Calculated properties

| formula | space group | functional | result |
|---|---|---|---|
| BaPdPtGa5 | Imm2 | DFT (r2SCAN) | Ba 5d contribution to N(E$_{F}$) in states per eV per Ba atom 0.25; Pd 4d contribution to N(E$_{F}$) in states per eV per Pd atom 0.15; Pt 5d contribution to N(E$_{F}$) in states per eV per Pt atom 0.20; Ga 4s contribution to N(E$_{F}$) in states per eV per Ga atom 0.048; Ga 4p contribution to N(E$_{F}$) in states per eV per Ga atom 0.25 |
| RuPt2Au | R-3m | DFT (r2SCAN) | Ru 4d contribution to N(E$_{F}$) in states per eV per Ru atom 1.69; Pt 5d contribution to N(E$_{F}$) in states per eV per Pt atom 1.03; Au 5d contribution to N(E$_{F}$) in states per eV per Au atom 0.17 |
| PuSbTe | P4/nmm | r²SCAN+rVV10 | Pu 6d contribution to N(E$_{F}$) in states per eV per Pu atom 0.041; Pu 5f contribution to N(E$_{F}$) in states per eV per Pu atom 0.24; Sb 5s contribution to N(E$_{F}$) in states per eV per Sb atom 0.021; Sb 5p contribution to N(E$_{F}$) in states per eV per Sb atom 0.15; Te 5s contribution to N(E$_{F}$) in states per eV per Te atom 0.001; Te 5p contribution to N(E$_{F}$) in states per eV per Te atom 0.045 |
| SrAuSbSe$_{3}$ | P2$_{1}$/m | r²SCAN+rVV10 | Sr 4d contribution to N(E$_{F}$) in states per eV per Sr atom 0.023; Au 5d contribution to N(E$_{F}$) in states per eV per Au atom 0.11; Sb 5s contribution to N(E$_{F}$) in states per eV per Sb atom 0.004; Sb 5p contribution to N(E$_{F}$) in states per eV per Sb atom 0.007; Se 4p contribution to N(E$_{F}$) in states per eV per Se atom 0.070 |
| Dy$_{3}$Co$_{2}$Ge$_{4}$ | C2/m | DFT (r2SCAN) | Dy 5d contribution to N(E$_{F}$) in states per eV per Dy atom 0.53; Co 3d contribution to N(E$_{F}$) in states per eV per Co atom 0.74; Ge 4s contribution to N(E$_{F}$) in states per eV per Ge atom 0.020; Ge 4p contribution to N(E$_{F}$) in states per eV per Ge atom 0.19 |
| Sc$_{4}$SiTeSe$_{2}$ | P2/m | DFT (r2SCAN) | Sc 3d contribution to N(E$_{F}$) in states per eV per Sc atom 0.71; Si 3p contribution to N(E$_{F}$) in states per eV per Si atom 0.083; Te 5s contribution to N(E$_{F}$) in states per eV per Te atom 0.003; Te 5p contribution to N(E$_{F}$) in states per eV per Te atom 0.065; Se 4p contribution to N(E$_{F}$) in states per eV per Se atom 0.058 |
| MnNi3Al2 | P-3m1 | DFT (r2SCAN) | Mn 3d contribution to N(E$_{F}$) in states per eV per Mn atom 0.40; Ni 3d contribution to N(E$_{F}$) in states per eV per Ni atom 0.60; Al 3p contribution to N(E$_{F}$) in states per eV per Al atom 0.29 |
| La$_{5}$Te$_{4}$S | I4/mmm | r²SCAN+rVV10 | La 5d contribution to N(E$_{F}$) in states per eV per La atom 0.82; La 4f contribution to N(E$_{F}$) in states per eV per La atom 0.19; Te 5s contribution to N(E$_{F}$) in states per eV per Te atom 0.004; Te 5p contribution to N(E$_{F}$) in states per eV per Te atom 0.072; S 3p contribution to N(E$_{F}$) in states per eV per S atom 0.042 |
| Ag2Zn3 | I4/mmm | DFT (r2SCAN) | Ag 4d contribution to N(E$_{F}$) in states per eV per Ag atom 0.029; Zn 3d contribution to N(E$_{F}$) in states per eV per Zn atom 0.004 |
| Sc$_{3}$Fe$_{7}$Ga$_{2}$ | R$\bar{3}$m | DFT (r2SCAN) | Sc 3d contribution to N(E$_{F}$) in states per eV per Sc atom 0.33; Fe 3d contribution to N(E$_{F}$) in states per eV per Fe atom 0.60; Ga 4s contribution to N(E$_{F}$) in states per eV per Ga atom 0.027; Ga 4p contribution to N(E$_{F}$) in states per eV per Ga atom 0.31 |
| RhPd6Au | P4/mmm | DFT (r2SCAN) | Rh 4d contribution to N(E$_{F}$) in states per eV per Rh atom 1.40; Pd 4d contribution to N(E$_{F}$) in states per eV per Pd atom 1.00; Au 5d contribution to N(E$_{F}$) in states per eV per Au atom 0.32 |
| Y$_{4}$C$_{5}$ | Pbam | DFT (r2SCAN) | Y 4d contribution to N(E$_{F}$) in states per eV per Y atom 0.46; C 2p contribution to N(E$_{F}$) in states per eV per C atom 0.22 |